Simulation summary

Within rigid-ion Morse (force field), monoclinic CaO6Sr5 in #12 is found to have a cell volume of 394.0 Å³ and a number of formula units Z of 2.
monoclinic HfS4Sn in #10 was studied in PET-MAD-S 1.6+D3(BJ) (machine-learned potential), where its cell volume V equals 136.3 Å³ and its number of formula units Z equals 1.